According to hybrid DFT (HSE06), C16H28Co2N2O22P4 (#2) has a calculated smallest valence-to-conduction band separation at the same k-point of 3.47 eV.
At the hybrid DFT (HSE06) level, MgFeGe2O6 (C2/c) shows a calculated smallest valence-to-conduction band separation at the same k-point of 1.79 eV.
According to hybrid DFT (HSE06), Bi5NbO15TiW (#5) has a calculated smallest valence-to-conduction band separation at the same k-point of 3.20 eV, a calculated Eg^SOC of 3.01 eV and a calculated smallest direct gap including spin–orbit coupling (SOC) of 3.06 eV.
At the hybrid DFT (HSE06) level, Rb2SeO4 (dirubidium selenate) (#62) shows a calculated smallest valence-to-conduction band separation at the same k-point of 5.97 eV and a calculated Eg^SOC of 5.97 eV.